Simulation summary

At the r²SCAN+rVV10 level, Na3NpI7 (space group Cm) shows a net magnetisation M of the isolated layer of 3 μB per formula unit, a d_interlayer (bulk) of 6.74 Å and a closest atomic contact between neighboring layers of 4.20 Å.

According to r²SCAN+rVV10, NpIClF (space group R3m) has a net magnetisation M of the isolated layer of 4 μB per formula unit, a monolayer thickness excluding van der Waals radii of 3.93 Å, a layer strain upon isolation from the bulk of 0.0 %, a d_interlayer (bulk) of 7.06 Å and a closest atomic contact between neighboring layers of 3.96 Å.

At the r²SCAN+rVV10 level, C2H8CoMoN2O4 (space group P21/c) shows a net magnetisation M of the isolated layer of 3 μB per formula unit, a monolayer thickness excluding van der Waals radii of 9.96 Å, a d_interlayer (bulk) of 9.75 Å and a closest atomic contact between neighboring layers of 2.26 Å.

According to r²SCAN+rVV10, Cr2TaTe6 (space group C2/m) has a net magnetisation M of the isolated layer of 5.58 μB per formula unit, a monolayer thickness excluding van der Waals radii of 3.51 Å, a d_interlayer (bulk) of 6.75 Å and a closest atomic contact between neighboring layers of 3.93 Å.